Calculated properties

[DFT (r2SCAN)] MoNbTa2CN3 (space group P3m1): magnetic moment = 0.00 μB per formula unit
[DFT (PBE)] Ni2SiGe2 (space group P63/mmc): magnetic moment = 0.00 μB/formula unit
[DFT (PBE)] GaCoMn2N (space group P4/mmm) (remark: another spin order may be lower): total magnetic moment = 2.74 μB per formula unit
[DFT (r2SCAN)] Ag2Sb2O7 (space group Fd-3m) (remark: the magnetic order is undecided): magnetic moment = 1.67 μB/formula unit
[DFT (PBE)] Ta5B12 (space group P6/mmm): magnetic moment = 0.00 μB/formula unit
[r2SCAN+U] VLi2K3F8 (space group P-3m1): net moment = 2.00 μB/formula unit
[HSEsol] Ag2TeS3 (space group Cc): magnetic moment per formula unit = 0.00 μB
[vdW-DF] CuMnYP2 (space group I-4m2) (remark: not the ground state): magnetic moment = 1.80 μB/formula unit
[DFT (PBEsol)] InMnO3 (space group Pnma): total spin moment per formula unit = 3.98 μB
[DFT (r2SCAN)] spinel Mn ferrite (space group Fd-3m): total spin moment = 5.00 μB per formula unit
[PBE+U] Mn2Ir2O7 (space group Fd-3m) (remark: another spin order may be lower): net moment = 8.82 μB/formula unit
[BEEF-vdW] Bi2CuO6 (space group C2): total spin moment per formula unit = 0.00 μB
[DFT (r2SCAN)] Mn2BaSi2 (space group I4/mmm) (remark: doubtful: it relaxed to a cell whose proportions differ from the given one's by over 8%): magnetic moment = 0.00 μB per formula unit
[DFT (r2SCAN)] CrCo4 (space group I4/m): total spin moment = 4.40 μB/formula unit
[rVV10] V2TiHf2Se10 (space group P-3m1) (remark: another spin order may be lower): net magnetic moment per formula unit = 2.21 μB
[r2SCAN+rVV10] C2H10F10N2Np2 (space group C2/c): net moment per formula unit = 3.00 μB
[r2SCAN+D4] Sb2OCl8 (space group P1): net magnetic moment = 0.00 μB/formula unit
[DFT (r2SCAN)] Ga2CoFe (space group I4/mmm): net moment = 0.00 μB per formula unit
[DFT (r2SCAN)] spinel Ti2SiN4: magnetic moment per formula unit = 0.00 μB
[vdW-DF-cx] Fe4Ru (space group Fmmm) (remark: another spin order may be lower): magnetic moment = 9.80 μB per formula unit
[r2SCAN+U] V12ZnSr3O32 (space group Cm) (remark: the magnetic order is undecided): magnetic moment = 4.00 μB/formula unit
[DFT (r2SCAN)] Ti2MoRu (space group Fm-3m): net moment = 0.00 μB/formula unit
[hybrid DFT (HSE06)] Ga3Mn3PtPd2Ba3 (space group Cm) (remark: another spin order may be lower): total spin moment per formula unit = 12.18 μB
[r2SCAN+rVV10] CrBi2SbS6 (space group P21/c): total magnetic moment = 0.00 μB/formula unit
[DFT (r2SCAN)] LiFeRuI6 (space group P312): magnetic moment = 0.00 μB per formula unit
[r2SCAN+rVV10] Hg5TeSe4 (space group P3m1): total magnetic moment = 0.00 μB per formula unit
[DFT (r2SCAN)] V2ZrH3 (space group R3m) (remark: the magnetic order is undecided): net moment per formula unit = 0.00 μB
[DFT (PBEsol)] GaAuFe2 (space group Fm-3m) (remark: another spin order may be lower): magnetic moment = 4.44 μB per formula unit
[hybrid DFT (HSE06)] Cr4Al2O9 (space group P321): net magnetic moment = 0.00 μB per formula unit
[DFT (r2SCAN)] HfSn4O10 (space group Cmmm): net moment per formula unit = 0.00 μB
[DFT (r2SCAN)] Ni10MoCr (space group I4/mmm) (remark: doubtful; another spin order may be lower): net magnetic moment = 7.03 μB/formula unit
[DFT (r2SCAN)] Co6LiP4 (space group P-6m2): magnetic moment per formula unit = 0.00 μB